Within SevenNet-l3i5 (machine-learned potential), B2 FeCo in Pm-3m, #221 is found to have a unit cell volume of 22.96 Å³ and a number of formula units Z of 1.